| crystal | space group | method | result |
|---|---|---|---|
| CrTiSiN | R3m | PET-OMat-S (machine-learned potential) | unit cell volume (hexagonal axes, Z = 3) 140.4 Å³ |
| Ba$_2$ZnH$_6$ | P-3m1 | PET-MAD-S 1.6+D3(BJ) (machine-learned potential) | conventional cell volume 117.2 Å³; number of atoms in the cell 9 |
| WRe2Ni2Os | P21/m | r2SCAN meta-GGA | unit cell volume (Z = 2) 160.1 Å³; volume per atom 13.34 Å³ |
| CoPt2Cu | P2/m | MACE-MPA-0 (machine-learned potential) | unit cell volume (Z = 1) 55.57 Å³ |
| Y3AlGe3 | Cmcm | r2SCAN meta-GGA | cell volume V (Z = 4) 607.0 Å³; volume per atom 21.68 Å³ |
| HfZrNi$_2$Al$_2$ | Amm2 | PET-OMat-S (machine-learned potential) | unit cell volume (36 atoms) 569.3 Å³ |
| CrFe$_4$Ni$_3$ | C2 | PET-OMat-S (machine-learned potential) | volume of the conventional unit cell (16 atoms) 180.4 Å³ |
| Ti3Mn4AlH | Pmmm | DFT (PBEsol) | volume of the conventional unit cell (9 atoms) 104.5 Å³ |
| AuCu$_8$ | I4/mmm | PET-OMAD-S (machine-learned potential) | volume of the unit cell 215.9 Å³; number of formula units Z 2 |
| Ni$_4$AgAuSn$_8$ | C2/m | DFT (PBEsol) | unit-cell volume (28 atoms) 544.3 Å³ |
| NbMnGe | P-62m | r2SCAN meta-GGA | unit cell volume 138.5 Å³; number of formula units Z 3; volume per atom 15.39 Å³ |
| Rb$_2$Ir$_3$O$_8$ | R-3m | r2SCAN meta-GGA | cell volume V (hexagonal axes, Z = 3) 630.6 Å³ |